According to r²SCAN, CdPt2LiH (No. 123) has an interband ε2 (3 eV) of 9.8 and an interband ε2 (5 eV) of 6.5.
At the r²SCAN level, Ga3Fe2Mn4 (No. 164) shows a bulk modulus of 98 GPa.
According to HSE06, Cs4RbKAs2 (P-6m2) has a computed least direct gap of 0.82 eV and a computed band gap with spin-orbit coupling of 0.55 eV.
According to HSE06+D3, a sheet of HfSnS4 (Pmc21) (2 layers) has a cleavage energy of 0.2 J/m2.
At the r2SCAN+rVV10 level, Sn2(BF4)F3 (Pnma) shows a bulk over shear modulus of 3.42, a longitudinal sound speed of 2.63 km/s, a transverse sound speed of 1.21 km/s, a mean sound speed of 1.36 km/s, a Debye temperature of 163 K and a minimum lattice thermal conductivity of 0.46 W/(m K).
According to r2SCAN+rVV10, Cu2SnPS4F (P2) has a density of 4.13 g/cm³, an energy above competing phases of 70 meV/atom and a cohesive energy of 3.84 eV/atom.
At the r²SCAN level, Al5CaP3 (No. 160) shows a net magnetic moment of 0.0 μB/atom.
According to r²SCAN, Pt2MgSc3 (No. 123) has a states at Fermi level with spin-orbit coupling of 0.55 per eV per atom and a cohesive energy with spin-orbit coupling of 4.90 eV/atom.
According to HSE06, Al2SbAsO8 (No. 3) has a computed band gap of 4.3 eV.
At the r2SCAN+rVV10 level, amorphous Al oxynitride with 43% N (remark: a learned potential made the glass) shows an electronic dielectric constant of 3.46 and a static dielectric constant of 9.13.
At the r²SCAN level, SrAg6Zn6 (Immm) shows an absorption of a small sphere in water (400 to 700 nm) of 18 μm²/μm³ and an absorption of a small sphere in water (700 to 1350 nm) of 2.3 μm²/μm³.
According to HSE06, K2CaCu6O18As4 (No. 5) has a sizes of the largest moments within atomic spheres (Cu) of 0.76 μB and a sizes of the largest moments within atomic spheres (O) of 0.15 μB.